Calculated properties

## Au2Ta (space group No. 191)
OFR2 results
volume of the conventional unit cell (3 atoms): 50.61 Å³

## AlGa3Sb3As (space group No. 6)
DFT (r2SCAN) results
volume of the conventional unit cell: 219.6 Å³
number of formula units Z: 1

## InSc2Al4N7 (space group R3m)
DFT (r2SCAN) results
volume of the conventional unit cell (hexagonal axes): 515.4 Å³
number of atoms in the cell: 42

## ZnSc3O (space group No. 221)
AM05 results
volume of the conventional unit cell (Z = 1): 80.43 Å³
volume per atom: 16.09 Å³

## CuNb3N (space group No. 221)
MACE-MPA-0 (machine-learned potential) results
volume of the conventional unit cell: 74.32 Å³
number of formula units Z: 1

## Mo2TiC3 (space group No. 164)
DFT (r2SCAN) results
volume of the conventional unit cell (Z = 1): 61.44 Å³

## Al5CuRh4 (space group No. 123)
DFT-PBEsol results
volume of the conventional unit cell (Z = 1): 132.1 Å³

## CrAuO2 (space group No. 63)
SOGGA results
volume of the conventional unit cell: 183.5 Å³
number of formula units Z: 4

## L12 Pt3Ge (space group No. 221)
hybrid DFT (HSE06) results
volume of the conventional unit cell (4 atoms): 60.30 Å³
volume per atom: 15.08 Å³

## chromium tantalate (space group No. 65)
MACE-MPA-0 (machine-learned potential) results
volume of the conventional unit cell: 135.2 Å³
number of formula units Z: 2

## La2BaSe3 (space group No. 164)
DFT-PBEsol results
volume of the conventional unit cell: 176.4 Å³
number of atoms in the cell: 6
volume per atom: 29.40 Å³

## InSeH (space group No. 6)
r2SCAN+D3(BJ) results
volume of the conventional unit cell: 146.9 Å³
number of formula units Z: 2

## PbFeMn2 (space group No. 123)
DFT (LDA) results
remark: doubtful: it relaxed to a cell whose proportions differ from the given one's by over 8%
volume of the conventional unit cell: 53.68 Å³
number of atoms in the cell: 4

## NbTaAg2O6 (space group No. 4)
DFT (r2SCAN) results
volume of the conventional unit cell: 243.6 Å³
number of atoms in the cell: 20

## Ir2FeNb (space group No. 123)
DFT (r2SCAN) results
volume of the conventional unit cell: 58.36 Å³
number of formula units Z: 1

## Mo3WS6Se2 (space group No. 25)
PBE+D3(BJ) results
volume of the conventional unit cell: 215.0 Å³
number of atoms in the cell: 12